PBEsol gives orthorhombic Mg3MoN4 in #31 a lowest optical phonon at the zone centre (negative if imaginary) of 142.3 cm⁻¹.
r2SCAN+rVV10 with HSE06 band edges predicts that Pnma SnS(100) on P-3m1 ThCu2P2(0001) has a valence offset (film less substrate) of -0.536 eV and a conduction offset (film less substrate) of 0.344 eV.
PBEsol predicts that hexagonal CaMgSi in #186 has a lowest optical phonon at the zone centre (negative if imaginary) of 140.9 cm⁻¹.
r2SCAN with HSE06 band edges predicts that the Mg2Au/zinc oxide (10-10) interface (remark: this method failed its lab check) has an electron barrier of -0.11 eV and a hole barrier of 2.61 eV.